First-principles data

[r2SCAN+rVV10] AgCdInS3 (Cm): volume of the unit cell (12 atoms) = 294.5 Å³
[LDA] TaZr2Mn (Immm, #71): cell volume = 136.5 Å³, number of formula units Z = 2
[HSE06] ZnHg3Se2STe (Pm, #6): volume of the unit cell (8 atoms) = 225.9 Å³
[PBEsol] In2SbAsS6 (Pmn21, #31): unit-cell volume (Z = 2) = 462.9 Å³
[PBEsol] SiGeO4 (C2221): volume of the conventional unit cell = 351.4 Å³, number of formula units Z = 4
[HSE12s+SOC] LaPd4Au (Cmmm, #65): conventional cell volume (12 atoms) = 227.9 Å³
[HISS+SOC] BaY2O4 (barium yttrium oxide) (Fd-3m, #227): unit cell volume = 975.9 Å³, number of formula units Z = 8
[PBE] Ta4NiAl11 (C222, #21): cell volume (Z = 2) = 500.6 Å³
[SevenNet-l3i5 (machine-learned potential)] FeCoPt3Ni3 (P-4m2, #115): volume of the conventional unit cell = 101.5 Å³, number of atoms in the cell = 8
[HSE06+D3] TlCuZrS3 (Cmcm): unit cell volume (Z = 4) = 485.8 Å³
[r²SCAN] Al2CO (aluminium monoxycarbide) (R-3m, #166): unit-cell volume (hexagonal axes, 24 atoms) = 237.6 Å³
[PBEsol] CsTl2NbTe4 (I-42m, #121): cell volume V (Z = 2) = 605.6 Å³
[r2SCAN+rVV10] Ba2Mn3P2O2 (I4/mmm): unit cell volume = 330.7 Å³, number of formula units Z = 2
[r2SCAN+rVV10] PtSb2S4 (P21/c, #14): unit cell volume = 355.6 Å³, number of formula units Z = 2
[PBE] Cd3SSeTe (P3m1): unit-cell volume (6 atoms) = 183.3 Å³, volume per atom = 30.56 Å³
[PBEsol] Ba4Se3Te (Pmmm, #47): volume of the unit cell (8 atoms) = 295.7 Å³, volume per atom = 36.96 Å³
[HSE06] RbKCu2H4 (F-43m, #216): unit-cell volume = 469.9 Å³, number of formula units Z = 4
[rVV10] MoSe3 (Cmcm): unit cell volume (Z = 4) = 406.9 Å³
[r²SCAN] Ba7Ir6O19 (C2/m, #12): unit cell volume (Z = 2) = 928.6 Å³, volume per atom = 14.51 Å³
[non-SCC DFTB (tight binding)] α-quartz silicon(IV) oxide: unit cell volume = 110.6 Å³, number of formula units Z = 3
[LDA] SiGe (P-3m1, #164): unit-cell volume = 83.66 Å³, number of atoms in the cell = 4, volume per atom = 20.91 Å³
[HSE06] Y2WO6 (yttrium oxytungstate) (P212121, #19): cell volume (Z = 4) = 481.0 Å³
[MACE-MPA-0 (machine-learned potential)] Fe2CoNi9 (Cmmm, #65): unit cell volume (24 atoms) = 266.4 Å³, volume per atom = 11.10 Å³
[PBEsol] Ba2SrZn (P4/mmm, #123): cell volume V = 172.9 Å³, number of formula units Z = 1, volume per atom = 43.24 Å³
[r²SCAN] CuAlMo2O8 (P2, #3): unit cell volume = 123.4 Å³, number of formula units Z = 1
[MACE-MPA-0 (machine-learned potential)] Mg2Cd4SeSTe4 (Cm, #8): volume of the unit cell (24 atoms) = 791.1 Å³, volume per atom = 32.96 Å³
[PBEsol] Ti2ZnSi (P4/mmm, #123): unit-cell volume (4 atoms) = 57.60 Å³
[RPBE+U] PrNi2Si2 (I4/mmm) (remark: doubtful: the cell isn't fully relaxed): cell volume V (Z = 2) = 156.5 Å³, volume per atom = 15.65 Å³
[PET-OMat-S (machine-learned potential)] Ba4Li8SnBiAs6 (I-42m, #121): cell volume V = 934.8 Å³, number of atoms in the cell = 40
[r²SCAN] Nb15W (Cmmm): unit-cell volume = 571.5 Å³, number of atoms in the cell = 32
[PET-OMAD-S (machine-learned potential)] Pb3Si2C3 (Amm2, #38) (remark: doubtful: it relaxed to a cell whose proportions differ from the given one's by over 8%): unit-cell volume (16 atoms) = 318.5 Å³
[PBEsol] BiPb2NbO6 (Amm2, #38): conventional cell volume (Z = 2) = 335.5 Å³